Calculated properties

We ran r²SCAN+U on Ca₂CuIrO₆ (space group C2/m) and found that its shortest Ir–O bond length is 1.90 Å, its shortest Cu–O bond length is 1.95 Å and its shortest Ca–O bond length is 2.27 Å.
We ran DFT (r2SCAN) on SrCaF5 (space group P4/mmm) and found that its shortest Ca–F bond length is 2.37 Å, its F–F nearest-neighbor distance is 2.57 Å and its shortest Sr–F bond length is 2.57 Å.
We ran DFT (r2SCAN) on Y3Fe2Ni7 (space group R-3m) and found that its shortest Fe–Ni bond length is 2.40 Å, its Ni–Ni nearest-neighbor distance is 2.48 Å, its shortest Y–Ni bond length is 2.87 Å and its shortest Y–Fe bond length is 2.89 Å.
We ran r²SCAN+rVV10 on K₂Ge₃Cl₈ (space group C2/m) and found that its shortest Ge–Cl bond length is 2.53 Å and its shortest K–Cl bond length is 3.07 Å.
When BaAl₄O₇ (space group C2/c) is calculated with DFT (r2SCAN), the shortest Al–O bond length is 1.72 Å and the shortest Ba–O bond length is 2.73 Å.
We ran DFT (r2SCAN) on BaZnSi (space group C2/m) and found that its Si–Si nearest-neighbor distance is 2.44 Å, its shortest Zn–Si bond length is 2.76 Å and its shortest Ba–Zn bond length is 3.19 Å.
We ran DFT (r2SCAN) on Y₃Ag₂In₄ (space group C2/m) and found that its shortest Ag–In bond length is 2.76 Å, its shortest Y–In bond length is 3.20 Å and its shortest Y–Ag bond length is 3.22 Å.
We ran DFT (r2SCAN) on V₄Mo₂In₃C₃ (space group C2/c) and found that its shortest V–C bond length is 2.02 Å, its shortest Mo–C bond length is 2.09 Å and its shortest Mo–In bond length is 2.92 Å.
We ran DFT (r2SCAN) on TaNi₂Ir (space group P4/mmm) and found that its Ni–Ni nearest-neighbor distance is 2.63 Å and its shortest Ta–Ir bond length is 2.63 Å.
We ran DFT (r2SCAN) on La6Ru3Au (space group P21/m) and found that its shortest La–Ru bond length is 2.64 Å and its shortest La–Au bond length is 3.22 Å.
When V6FeIn (space group Pm-3) is calculated with DFT (r2SCAN), the V–V nearest-neighbor distance is 2.26 Å, the shortest V–Fe bond length is 2.66 Å and the shortest V–In bond length is 2.72 Å.
We ran r²SCAN+rVV10 on Pb₇SnTe₈ (space group Fm-3m) and found that its shortest Sn–Te bond length is 3.20 Å and its shortest Pb–Te bond length is 3.24 Å.